At the HSE06 hybrid DFT level, neutral Vac$_\text{O}$ in rock-salt barium oxide (charge state 0) (remark: this method missed its lab check) shows a formation energy (against half a free O2 molecule) of 6.09 eV.

At the r2SCAN meta-GGA level, Al on Si's site in amorphous SiO2 (mean over sites, Fermi level at the valence band's top, against fcc Al and Si) (remark: the same calculation in HSE06 failed its lab check; a learned potential made the glass) shows a formation energy (charge 0) of 2.44 eV and a formation energy (charge -1) of 3.59 eV.

According to r2SCAN meta-GGA, Zr$_\text{Y}$ in amorphous O$_{0.6}$Y$_{0.4}$ (configurational average over sites, E$_{F}$ − E$_{VBM}$ = 0 eV, elemental reservoirs ω-Zr (P6/mmm) and hcp Y (P6_3/mmc)) (remark: the same calculation in HSE06 failed its lab check; a learned potential made the glass) has a formation energy (charge +1) of -2.21 eV, a formation energy (charge 0) of 1.69 eV and a formation energy (charge -1) of 5.65 eV.

According to r2SCAN meta-GGA, P on Sn's site in amorphous SnO2 (mean over sites, Fermi level at the valence band's top, against black P and grey Sn) (remark: the same calculation in HSE06 failed its lab check; a learned potential made the glass) has a formation energy (charge +1) of -2.65 eV.

At the r2SCAN meta-GGA level, Cl$_\text{i}$ in amorphous O$_{0.6}$Ga$_{0.4}$ (averaged over sites, E$_{F}$ = E$_{VBM}$, relative to Cl$_{2}$ molecules) (remark: the same calculation in HSE06 failed its lab check; a learned potential made the glass) shows a formation energy (charge +1) of 0.71 eV, a formation energy (charge 0) of 1.68 eV and a formation energy (charge -1) of 2.18 eV.

At the r2SCAN meta-GGA level, C$_\text{i}$ in amorphous O$_{0.6}$Al$_{0.4}$ (averaged over sites, E$_{F}$ = E$_{VBM}$, μ$_{C}$ = E(graphite) per atom) (remark: the same calculation in HSE06 failed its lab check; a learned potential made the glass) shows a formation energy (charge +3) of 0.39 eV, a formation energy (charge +2) of 0.03 eV, a formation energy (charge +1) of 2.66 eV, a formation energy (charge 0) of 4.81 eV, a formation energy (charge -1) of 7.79 eV and a formation energy (charge -2) of 11.23 eV.

According to r2SCAN meta-GGA, Te on In's site in amorphous InGaZnO4 (mean over sites, Fermi level at the valence band's top, against trigonal Te and tetragonal In) (remark: the same calculation in HSE06 failed its lab check; a learned potential made the glass) has a formation energy (charge +3) of -0.06 eV, a formation energy (charge +2) of 0.71 eV, a formation energy (charge +1) of 0.83 eV and a formation energy (charge 0) of 3.54 eV.

At the r2SCAN meta-GGA level, Cr$_\text{Hf}$ in amorphous O$_{0.6667}$Hf$_{0.3333}$ (site-averaged, E$_{F}$ at the VBM, referenced to bcc Cr and hcp Hf) (remark: the same calculation in HSE06 failed its lab check; a learned potential made the glass) shows a formation energy (charge +2) of 4.03 eV, a formation energy (charge +1) of 4.37 eV, a formation energy (charge 0) of 5.44 eV, a formation energy (charge -1) of 7.02 eV and a formation energy (charge -2) of 10.37 eV.

According to HSE06 hybrid DFT, F$_\text{O}$ in amorphous O$_{0.625}$Al$_{0.25}$Hf$_{0.125}$ (site-averaged, E$_{F}$ at the VBM, chemical potentials referenced to molecular F$_{2}$ and O$_{2}$) (remark: this method failed its lab check; a learned potential made the glass) has a formation energy (charge +1) of -3.34 eV.

At the r2SCAN meta-GGA level, Zn$_\text{Al}$ in amorphous Al$_{0.5}$N$_{0.5}$ (site average, E$_{F}$ = 0 at the VBM, chemical potentials from bulk hcp Zn and fcc Al) (remark: the same calculation in HSE06 failed its lab check in oxides; a learned potential made the glass) shows a formation energy (charge 0) of 3.77 eV and a formation energy (charge -1) of 4.04 eV.

According to HSE06 hybrid DFT, F$_\text{i}$ in amorphous Si$_{0.4}$N$_{0.4}$O$_{0.2}$ (averaged over sites, E$_{F}$ = E$_{VBM}$, relative to F$_{2}$ molecules) (remark: this method failed its lab check in oxides; a learned potential made the glass; the carrier often lies away from the defect) has a formation energy (charge 0) of -2.10 eV.

At the HSE06 hybrid DFT level, the Schottky reaction creating one anion and one cation vacancy in rock-salt lithium bromide shows a formation energy (far apart and fully charged) of 1.06 eV.

At the r2SCAN meta-GGA level, H$_\text{O}$ in amorphous O$_{0.6364}$Zr$_{0.1818}$Al$_{0.1818}$ (site-averaged, E$_{F}$ at the VBM, chemical potentials referenced to molecular H$_{2}$ and O$_{2}$) (remark: the same calculation in HSE06 failed its lab check; a learned potential made the glass) shows a formation energy (charge +1) of 2.02 eV, a formation energy (charge 0) of 5.65 eV and a formation energy (charge -1) of 9.41 eV.

At the r2SCAN meta-GGA level, neutral Vac$_\text{F}$ (on the site with bonds of Y 2.29, Y 2.30, Y 2.30 Å) in orthorhombic yttrium fluoride (charge state 0, unpaired electrons: 1) (remark: not checked against measurements) shows a formation energy (against half a free F2 molecule) of 6.82 eV.

At the HSE06 hybrid DFT level, H$_\text{O}$ in amorphous Al$_{0.4286}$O$_{0.4286}$N$_{0.1429}$ (site-averaged, E$_{F}$ at the VBM, chemical potentials referenced to molecular H$_{2}$ and O$_{2}$) (remark: this method failed its lab check in oxides; a learned potential made the glass) shows a formation energy (charge +1) of 2.42 eV, a formation energy (charge 0) of 6.43 eV and a formation energy (charge -1) of 9.70 eV.

At the r2SCAN meta-GGA level, Hf$_\text{Si}$ in amorphous O$_{0.4545}$Si$_{0.3636}$N$_{0.1818}$ (averaged over sites, E$_{F}$ = E$_{VBM}$, μ_Hf from hcp Hf and μ_Si from elemental Si) (remark: the same calculation in HSE06 failed its lab check in oxides; a learned potential made the glass) shows a formation energy (charge +1) of -0.60 eV, a formation energy (charge 0) of -0.89 eV and a formation energy (charge -1) of 3.07 eV.